Calculated properties

TaTi2O6 in C2/m, No. 12
functional: r²SCAN+U
band gap pressure coefficient: -7.3 meV/GPa
calculated V(dE_g/dV): 1.78 eV
calculated volume deformation potential of the minimum direct band gap: 1.64 eV
fractional change in magnetic moment per fractional change in volume: 0.50
bulk modulus (K): 246 GPa